Calculations on the (010) surface of Al(OH)2Br·2H2O [C2/c] (ending in 2 H over 2 O, from the bulk band edges) with HSE06 yield a surface electron affinity of 1.16 eV.
Calculations on the (001) surface plane of Zr2Pd2GaBi [I-42d] (top layer a half-occupied layer of Pd, then Zr, from the bulk band edges) with r2SCAN yield a surface electron affinity of 3.74 eV.
With r2SCAN+rVV10, we obtain for the (10-10) surface plane of Cs2CeCl6 [P-3m1] (top layer CsCl, then 2 Cl, from the bulk band edges) a surface electron affinity of 4.95 eV.
Calculations on the (010) surface plane of wurtz-stannite Ag2CdSiS4 (top layer Ag2S2, then SiS, from the bulk band edges) with HSE06 yield a surface electron affinity of 3.89 eV.
Calculations on the (001) surface of CuMg2InSe4 [Cm] (ending in Cu over Se, from the bulk band edges) with r2SCAN+rVV10 yield a surface electron affinity of 4.28 eV.
With HISS, we obtain for the (001) surface of NaSO4 [P-1] (17.3 Å film) a surface electron affinity of 1.45 eV.
Calculations on the (100) surface plane of LaInF6 [Fm-3m] (top layer F, then LaInF4, from the bulk band edges) with r2SCAN yield a surface electron affinity of 3.42 eV.
With r2SCAN, we obtain for the (11-20) surface plane of CdCN2 [R-3m] (top layer CdCN2, then CdCN2, from the bulk band edges) a surface electron affinity of 2.30 eV.
Calculations on the (0001) surface plane of Bi4As2Se3 [P-3m1] (top layer Se, then Bi, from the bulk band edges) with r2SCAN+rVV10 yield a surface electron affinity of 5.07 eV.
Calculations on the (101) surface plane of NbVO5 [Pnma] (top layer O, then 2 O and V, from the bulk band edges) with HSE06 yield a surface electron affinity of 6.91 eV.
With HSE06, we obtain for the (11-1) surface plane of Be2Ge2AsP3 [C2] (top layer GeP, then BeP, from the bulk band edges) a surface electron affinity of 4.23 eV.
With HSE06, we obtain for the (11-20) surface plane of CsNiBr3 [P63/mmc] (top layer a half-occupied layer of CsNiBr, then Br, from the bulk band edges) a surface electron affinity of 2.61 eV.
Calculations on the (210) surface of Ga3AlSb4 [P-43m] (ending in half a plane of Ga over half a plane of Sb, Ga (out of GaAl) and 2 Sb, from the bulk band edges) with r2SCAN+rVV10 yield a surface electron affinity of 3.75 eV.
Calculations on the (010) surface of BiTaO4 [Cm] (7.9 Å film) with PBEsol yield a surface electron affinity of 3.65 eV.
With HSE06, we obtain for the (100) surface plane of LaYSe3 [Pnma] (top layer Se, then Se and La, from the bulk band edges) a surface electron affinity of 5.12 eV.
With r2SCAN+U, we obtain for the (210) surface of MgW2O6 [Pmn21] (ending in O over O and W2O, from the bulk band edges) a surface electron affinity of 4.83 eV.